Computed values

MnTaS4 (space group C2/m) by r2SCAN+rVV10 => monolayer thickness between outermost atomic centers 2.85 Å, lattice strain on going from bulk to free-standing monolayer 0.0 %, repeat distance per layer in the bulk 5.74 Å, nearest atom-pair distance across the interlayer gap 3.51 Å
trigonal chromium diselenide (space group P-3m1, No. 164) by r2SCAN+rVV10 => monolayer thickness between outermost atomic centers 3.02 Å, lattice strain on going from bulk to free-standing monolayer -2.5 %, repeat distance per layer in the bulk 5.67 Å, nearest atom-pair distance across the interlayer gap 3.46 Å